DFT results

Co5Ni2Si2Ge2 (P3m1) was studied in GGA-PBEsol, where its net magnetic moment per f.u. equals 0.34 μB.

Zn4BAsO4 (I-4) was studied in r²SCAN, where its net magnetic moment per f.u. equals 0.00 μB.

Within r²SCAN, hexagonal CrAu2 (P63/mmc, #194) (remark: not the ground state) is found to have a net magnetic moment per f.u. of 4.31 μB.

Within HSE, K2MnF2Cl4 (I4/mmm) (remark: another spin order may be lower) is found to have a net magnetic moment per f.u. of 3.00 μB.

Within r²SCAN, tetragonal Zn2SiAs5 (I-42m, #121) is found to have a net magnetic moment per f.u. of 0.00 μB.

Within r²SCAN+rVV10, tetragonal Ga3IO8 (P-421m, #113) is found to have a net magnetic moment per f.u. of 0.00 μB.

rhombohedral MnRh3O8 (R-3m, #166) was studied in LDA (VWN) (remark: another spin order may be lower), where its net magnetic moment per f.u. equals 2.03 μB.

Within r²SCAN, triclinic Zn7ReO8(O2)4 (P1, #1) (remark: the magnetic order is undecided) is found to have a net magnetic moment per f.u. of 1.00 μB.

Within optB88-vdW, rhombohedral CoAlF6 (R-3, #148) (remark: another spin order may be lower) is found to have a net magnetic moment per f.u. of 4.00 μB.

rhombohedral GaSiSe (R-3m, #166) was studied in r²SCAN+D4, where its net magnetic moment per f.u. equals 0.00 μB.

triclinic FeNbI6 (P1, #1) was studied in r²SCAN+U+rVV10 (remark: the magnetic order is undecided), where its net magnetic moment per f.u. equals 0.00 μB.

Within r²SCAN+rVV10, tetragonal Ba8Bi4O3 (I4/mmm, #139) is found to have a net magnetic moment per f.u. of 0.00 μB.

Within r²SCAN, Ca3TaSb5 (P63/mcm) is found to have a net magnetic moment per f.u. of 0.00 μB.

triclinic Cu2ZnSnSeS3 (P1, #1) was studied in r²SCAN, where its net magnetic moment per f.u. equals 0.00 μB.

orthorhombic NbNiTe2 (Pmna, #53) was studied in r²SCAN+rVV10, where its net magnetic moment per f.u. equals 0.00 μB.

Within GGA-PBEsol, orthorhombic Pb2SbVO6 (Amm2, #38) (remark: another spin order may be lower) is found to have a net magnetic moment per f.u. of 1.45 μB.